* LaNi3Cu2 (P6/mmm): DFT (r2SCAN) cell volume 86.70 Å³, number of formula units Z 1
* Na8OS3 (I4/mmm): SCAN cell volume (24 atoms) 484.6 Å³, volume per atom 20.19 Å³
* Mg₂CuAgSb₂ (I4̄c2, tetragonal): DFT (r2SCAN) cell volume (Z = 8) 1007 Å³, volume per atom 20.97 Å³
* ordered Hg₀.₂₅Zn₀.₇₅S (Cm, monoclinic): r2SCAN+D3(BJ) cell volume 331.6 Å³, number of atoms in the cell 16, volume per atom 20.73 Å³